Compound; Space group; System; Method; Remark; Result
NiMg2N2; C2/m; -; optB88-vdW; -; average DOS within approximately ±0.2 eV of the Fermi level 0.197 states/eV per atom
ScVTa2O8; P2; -; r2SCAN+SOC; -; "highest spin magnetic moment among all atomic sites 1.826 μ_B; maximum absolute site-resolved orbital moment m_orb 0.040 μ_B"
Cr(110) on BeO(10−10) (wurtzite structure); -; -; r2SCAN+rVV10 with HSE06 band edges; -; electron barrier height 5.04 eV
TaW3S2Se4Te2; P3m1; P3m1 chemical order, 8% hetero-pairs; HSE06+D3(BJ); doubtful: it includes the strain energy of another functional's geometry; heat of formation -0.6 eV per atom